Simulation summary

Task: estimate the r2SCAN with spin–orbit coupling result for ScZrMnCo₃ (R3m).
Answer: bound on the energy product 99 kJ/m³ and spin magnetisation 0.71 T